According to G0W0@r2SCAN, A15 V3Ge has a G0W0 electron lifetime at 2 eV of 6.0 fs, an inelastic mean free path (IMFP) of 2 eV electrons from G₀W₀ of 1.6 nm, an inelastic mean free path (IMFP) of 5 eV electrons from G₀W₀ of 0.45 nm, a quasihole lifetime at 2 eV from one-shot GW of 3.2 fs and a G0W0 hole inelastic mean free path at 2 eV of 0.7 nm.

According to G0W0@r2SCAN, CaNiIn4 [Cmcm] has a G0W0 electron lifetime at 2 eV of 12.7 fs, an inelastic mean free path (IMFP) of 2 eV electrons from G₀W₀ of 7.7 nm, an inelastic mean free path (IMFP) of 5 eV electrons from G₀W₀ of 1.0 nm, a quasihole lifetime at 2 eV from one-shot GW of 4.8 fs and a G0W0 hole inelastic mean free path at 2 eV of 1.0 nm.

According to G0W0@r2SCAN, GaHf3N2 [No. 194] has a G0W0 electron lifetime at 2 eV of 9.5 fs, an inelastic mean free path (IMFP) of 2 eV electrons from G₀W₀ of 4.5 nm, an inelastic mean free path (IMFP) of 5 eV electrons from G₀W₀ of 0.9 nm, a quasihole lifetime at 2 eV from one-shot GW of 5.7 fs and a G0W0 hole inelastic mean free path at 2 eV of 2.3 nm.